{"formula": "Ba₂In₄GaGe₃", "sg": "P4̄m2, no. 115", "xc": "r²SCAN", "hull distance [meV/atom]": 67, "E_coh [eV per atom]": 3.22, "D(E_F) [per eV per atom]": 0.26, "unrenormalised electronic heat capacity coefficient [mJ/(mol K²)]": 6.1, "theoretical density [g cm⁻³]": 6.27}
{"formula": "Cu₇Cd₄As", "sg": "Pnnm, no. 58", "xc": "r²SCAN", "hull distance [meV/atom]": 22, "E_coh [eV per atom]": 2.89, "D(E_F) [per eV per atom]": 0.28, "unrenormalised electronic heat capacity coefficient [mJ/(mol K²)]": 7.9, "theoretical density [g cm⁻³]": 9.06}
{"formula": "amorphous Sn45In32Ga23 oxide", "xc": "r²SCAN+rVV10", "remark": "a learned potential made the glass", "vibrational entropy S_vib at 300 K [k_B per atom]": 2.44, "zero-point energy per atom [meV/atom]": 66.9}
{"formula": "Nb₂Pd₉Bi", "sg": "P4/mmm, no. 123", "xc": "r²SCAN", "hull distance [meV/atom]": 54, "E_coh [eV per atom]": 4.66, "D(E_F) [per eV per atom]": 0.57, "unrenormalised electronic heat capacity coefficient [mJ/(mol K²)]": 16.2, "theoretical density [g cm⁻³]": 11.65, "formation energy E_f calculated with spin–orbit coupling (SOC) [eV per atom]": -0.311}
{"formula": "W4Se5S3", "sg": "R3m", "xc": "r²SCAN+rVV10, harmonic, at constant volume", "isochoric heat capacity at 298 K from r2SCAN harmonic lattice dynamics [J/(mol K)]": 268}
{"formula": "Mg₄RhPtSi₂", "sg": "P6̄m2, no. 187", "xc": "r²SCAN", "hull distance [meV/atom]": 0.0, "E_coh [eV per atom]": 4.05, "D(E_F) [per eV per atom]": 0.16, "unrenormalised electronic heat capacity coefficient [mJ/(mol K²)]": 3.04, "theoretical density [g cm⁻³]": 5.59, "formation energy E_f calculated with spin–orbit coupling (SOC) [eV per atom]": -0.638}
{"formula": "SrAg2Au4", "sg": "I4/mmm", "xc": "r²SCAN", "hull distance [meV/atom]": 4, "E_coh [eV per atom]": 3.42, "D(E_F) [per eV per atom]": 0.33, "unrenormalised electronic heat capacity coefficient [mJ/(mol K²)]": 5.46, "theoretical density [g cm⁻³]": 12.74, "formation energy E_f calculated with spin–orbit coupling (SOC) [eV per atom]": -0.381}
{"formula": "CoCu₁₄Al", "sg": "Amm2, no. 38", "xc": "r²SCAN", "hull distance [meV/atom]": 53, "E_coh [eV per atom]": 3.94, "D(E_F) [per eV per atom]": 0.32, "unrenormalised electronic heat capacity coefficient [mJ/(mol K²)]": 12.0, "theoretical density [g cm⁻³]": 8.76}
{"formula": "Ba₅BiPo₄O₁₅", "sg": "C2/m, no. 12", "xc": "r²SCAN", "hull distance [meV/atom]": 0.0, "E_coh [eV per atom]": 4.51, "D(E_F) [per eV per atom]": 0.08, "unrenormalised electronic heat capacity coefficient [mJ/(mol K²)]": 4.8, "theoretical density [g cm⁻³]": 7.71, "formation energy E_f calculated with spin–orbit coupling (SOC) [eV per atom]": -1.840}
{"formula": "LaNbAl₄", "sg": "F4̄3m, no. 216", "case": "on the lattice of ScNbAl4", "xc": "PBEsol+DMFT", "electronic specific heat coefficient C_el/T [mJ/(mol K²)]": 4.266}
{"formula": "Mg₂FeGa₃(110) slab", "sg": "Cmcm, no. 63", "case": "9.0 Å film", "xc": "PBEsol+DMFT", "electronic specific heat coefficient C_el/T [mJ/(mol K²)]": 30.564}
{"formula": "MnCr₂Se₆", "sg": "C2/m, no. 12", "xc": "r²SCAN+rVV10", "hull distance [meV/atom]": 17, "E_coh [eV per atom]": 3.69, "D(E_F) [per eV per atom]": 0.38, "unrenormalised electronic heat capacity coefficient [mJ/(mol K²)]": 8.10, "theoretical density [g cm⁻³]": 5.71}
{"formula": "Ag₄ICl₈", "sg": "C2/m, no. 12", "xc": "r²SCAN+rVV10", "hull distance [meV/atom]": 51, "E_coh [eV per atom]": 2.42, "D(E_F) [per eV per atom]": 0.39, "unrenormalised electronic heat capacity coefficient [mJ/(mol K²)]": 12.0, "theoretical density [g cm⁻³]": 4.00, "formation energy E_f calculated with spin–orbit coupling (SOC) [eV per atom]": -0.521}
{"formula": "RuFeP₂", "sg": "P2₁/m, no. 11", "case": "+1% biaxial strain in the (001) plane, other dimensions held", "xc": "PBEsol+DMFT", "electronic specific heat coefficient C_el/T [mJ/(mol K²)]": 9.032}
{"formula": "NbPt", "sg": "Pmma, no. 51", "xc": "PBEsol", "lowest zone-center optical phonon frequency (negative if imaginary) [cm⁻¹]": 90.93, "coefficient of linear expansion at 300 K averaged over the three principal axes [10⁻⁶/K]": 7.555, "heat-capacity-weighted average of the mode Grüneisen parameters at 300 K": 2.274, "C_p(300 K) [J/(mol K)]": 49.42, "entropy S at T = 298.15 K [J/(mol K)]": 70.14}
{"formula": "Ca₂Zn₁₅Al₂", "sg": "R3̄m, no. 166", "xc": "r²SCAN", "hull distance [meV/atom]": 18, "E_coh [eV per atom]": 1.97, "D(E_F) [per eV per atom]": 0.22, "unrenormalised electronic heat capacity coefficient [mJ/(mol K²)]": 9.9, "theoretical density [g cm⁻³]": 6.11}
{"formula": "ErIrGe", "sg": "Pnma", "xc": "r²SCAN", "remark": "4f levels left out", "hull distance [meV/atom]": 0.0, "D(E_F) [per eV per atom]": 0.30, "unrenormalised electronic heat capacity coefficient [mJ/(mol K²)]": 2.13, "theoretical density [g cm⁻³]": 13.15, "formation energy E_f calculated with spin–orbit coupling (SOC) [eV per atom]": -1.051}
{"formula": "Ca₂Ni₄GeSb₃", "sg": "P4̄m2, no. 115", "xc": "r²SCAN", "hull distance [meV/atom]": 43, "E_coh [eV per atom]": 3.98, "D(E_F) [per eV per atom]": 0.52, "unrenormalised electronic heat capacity coefficient [mJ/(mol K²)]": 12.2, "theoretical density [g cm⁻³]": 6.68, "formation energy E_f calculated with spin–orbit coupling (SOC) [eV per atom]": -0.544}
{"formula": "Sr₄Hf₃TiO₁₁", "sg": "Pm, no. 6", "xc": "PBEsol+DMFT", "electronic specific heat coefficient C_el/T [mJ/(mol K²)]": 6.67}
{"formula": "BaSb", "sg": "P6̄2m, no. 189", "xc": "r²SCAN+rVV10", "vibrational entropy at 50 K [J/(mol K)]": 20.0, "vibrational entropy at 100 K [J/(mol K)]": 46.2, "vibrational entropy at 200 K [J/(mol K)]": 78.2, "vibrational entropy at 298 K [J/(mol K)]": 97.8, "vibrational entropy at 600 K [J/(mol K)]": 132.2, "vibrational entropy at 1000 K [J/(mol K)]": 157.8}
{"formula": "AgAu₄Zn₃", "sg": "P4/mmm, no. 123", "xc": "r²SCAN", "hull distance [meV/atom]": 18, "E_coh [eV per atom]": 2.80, "D(E_F) [per eV per atom]": 0.25, "unrenormalised electronic heat capacity coefficient [mJ/(mol K²)]": 4.72, "theoretical density [g cm⁻³]": 14.06, "formation energy E_f calculated with spin–orbit coupling (SOC) [eV per atom]": -0.185}
{"formula": "Zr₄Co₃NiSi₄", "sg": "I4̄2m, no. 121", "case": "+0.5% biaxial strain in the (001) plane", "xc": "PBEsol+DMFT", "electronic specific heat coefficient C_el/T [mJ/(mol K²)]": 69.23}
{"formula": "La₃Mg₄Ga₄", "sg": "Immm, no. 71", "xc": "r²SCAN", "hull distance [meV/atom]": 8, "E_coh [eV per atom]": 3.25, "D(E_F) [per eV per atom]": 0.32, "unrenormalised electronic heat capacity coefficient [mJ/(mol K²)]": 8.2, "theoretical density [g cm⁻³]": 4.95}
{"formula": "FeSn(BO₃)₂", "sg": "P1̄, no. 2", "xc": "r²SCAN+U", "heat capacity at constant volume (50 K) [J/(mol K)]": 15, "heat capacity at constant volume (100 K) [J/(mol K)]": 55, "heat capacity at constant volume (200 K) [J/(mol K)]": 118, "heat capacity at constant volume (298 K) [J/(mol K)]": 156, "heat capacity at constant volume (600 K) [J/(mol K)]": 211, "heat capacity at constant volume (1000 K) [J/(mol K)]": 233}
{"formula": "CuTi4S8", "sg": "R-3m", "xc": "r²SCAN", "hull distance [meV/atom]": 71, "E_coh [eV per atom]": 4.91, "D(E_F) [per eV per atom]": 0.47, "unrenormalised electronic heat capacity coefficient [mJ/(mol K²)]": 14.6, "theoretical density [g cm⁻³]": 3.50}
{"formula": "PtAuGa2", "sg": "C2/m", "xc": "r²SCAN", "hull distance [meV/atom]": 27, "E_coh [eV per atom]": 4.15, "D(E_F) [per eV per atom]": 0.34, "unrenormalised electronic heat capacity coefficient [mJ/(mol K²)]": 3.24, "theoretical density [g cm⁻³]": 12.32, "formation energy E_f calculated with spin–orbit coupling (SOC) [eV per atom]": -0.449}
{"formula": "Hf3NbN", "sg": "Pm-3m", "xc": "PBEsol+DMFT", "electronic specific heat coefficient C_el/T [mJ/(mol K²)]": 6.965}
{"formula": "yttrium(III) nitride (YN)", "sg": "P6₃/mmc, no. 194", "xc": "r²SCAN", "heat capacity at constant volume (50 K) [J/(mol K)]": 5.4, "heat capacity at constant volume (100 K) [J/(mol K)]": 17.0, "heat capacity at constant volume (200 K) [J/(mol K)]": 33.2, "heat capacity at constant volume (298 K) [J/(mol K)]": 40.6, "heat capacity at constant volume (600 K) [J/(mol K)]": 47.2, "heat capacity at constant volume (1000 K) [J/(mol K)]": 48.8, "experimental value": "YN (Fm-3m): heat capacity 39.3 J/(mol K) (298 K)"}
{"formula": "Ta₂Nb₃V₂B₄C₄", "sg": "Immm, no. 71", "xc": "r²SCAN, quasi-harmonic to first order, at constant pressure, with the electrons' part, if any", "heat capacity at constant pressure at 300 K (r2SCAN) [J/(mol K)]": 266}
{"formula": "HfBi", "sg": "Cmcm", "xc": "a learned potential, harmonic, on a structure that the potential relaxed and DFT didn't", "upper-to-lower edge frequency ratio of the lowest phonon band gap (machine-learning potential, 1 if no gap)": 1, "ZPE (MLIP) [meV/atom]": 19.3, "vibrational entropy at 298 K by a learned potential [J/(mol K)]": 88.2}
{"formula": "PtIn₆Ga₂O₈", "sg": "Fm3̄m, no. 225", "xc": "r²SCAN, harmonic, at constant volume", "isochoric heat capacity at 298 K from r2SCAN harmonic lattice dynamics [J/(mol K)]": 354}
{"formula": "Y₄BiSe₂", "sg": "Cmcm, no. 63", "xc": "r²SCAN+rVV10", "hull distance [meV/atom]": 21, "E_coh [eV per atom]": 5.10, "D(E_F) [per eV per atom]": 0.45, "unrenormalised electronic heat capacity coefficient [mJ/(mol K²)]": 7.35, "theoretical density [g cm⁻³]": 6.37, "formation energy E_f calculated with spin–orbit coupling (SOC) [eV per atom]": -1.474}